DFT results

Q: What does DFT-r2SCAN give for V$_{14}$Mo$_{31}$N$_{48}$ (#162)?
A: The cell volume V (Z = 1) is 899.3 Å³ and the volume per atom is 9.670 Å³.

Q: What does r2SCAN+rVV10 give for Fr$_4$HfTe$_4$ (#121)?
A: The cell volume V is 935.3 Å³ and the number of atoms in the cell is 18.

Q: What does DFT (LDA) give for Mg$_3$CuGa$_3$Ge$_2$ (#189)?
A: The cell volume V (9 atoms) is 152.6 Å³.

Q: What does DFT-r2SCAN give for ordered Ga$_{0.5}$Al$_{0.5}$As$_{0.5}$P$_{0.5}$ (#160)?
A: The cell volume V (hexagonal axes, 12 atoms) is 259.2 Å³.